{"formula": "rhombohedral BaB2HfO6", "sg": "R-3", "case": "-1% uniaxial strain parallel to [11-20]", "xc": "LAK", "calculated band gap [eV]": 5.69}
{"formula": "cubic NaAg3VSe4", "sg": "P-43m", "xc": "r²SCAN+rVV10", "calculated band gap [eV]": 0.00}
{"formula": "Ba2Zn", "case": "(110)-oriented film, t ≈ 12 Å, outermost Ba atoms replaced with Hf", "xc": "HSE06", "calculated band gap [eV]": 0.00}
{"formula": "orthorhombic GaIn5As3Sb3", "sg": "Pmm2", "case": "+2.4% uniaxial strain parallel to [100]", "xc": "HSE06", "calculated band gap [eV]": 0.23}
{"formula": "InBiSe2", "sg": "R3m", "xc": "rSCAN", "calculated band gap [eV]": 0.53}
{"formula": "cubic YbNi4Cd", "sg": "F-43m", "xc": "AM05", "calculated band gap [eV]": 0.00}
{"formula": "tetragonal SrRu2Al2B", "sg": "P4/mmm", "xc": "r2SCAN", "calculated band gap [eV]": 0.00}
{"formula": "hexagonal KTl", "sg": "P63/mmc", "xc": "HSEsol", "calculated band gap [eV]": 0.00}
{"formula": "tetragonal ZrNbMn2Ge2", "sg": "P4mm", "case": "same cell size and shape as ZrNbV2Ge2", "xc": "r2SCAN", "calculated band gap [eV]": 0.00}
{"formula": "orthorhombic SrSn2Te3", "sg": "Pmc21", "xc": "r²SCAN+rVV10", "calculated band gap [eV]": 0.72}
{"formula": "orthorhombic PdAl7", "sg": "Cmcm", "xc": "r2SCAN", "calculated band gap [eV]": 0.00}
{"formula": "monoclinic YbNb2O6", "sg": "C2/m", "xc": "HSE06", "calculated band gap [eV]": 0.76}
{"formula": "Mg8Pd2Pt", "sg": "C2/m", "xc": "r2SCAN", "calculated band gap [eV]": 0.00}
{"formula": "tetragonal KLaHf2O6", "sg": "P4/mmm", "xc": "r2SCAN", "calculated band gap [eV]": 4.06}
{"formula": "C8H12FNO4S", "sg": "P-1", "xc": "HSE06", "calculated band gap [eV]": 4.60}
{"formula": "tetragonal Ti2Pd", "sg": "P4/nmm", "xc": "HSE06", "calculated band gap [eV]": 0.00}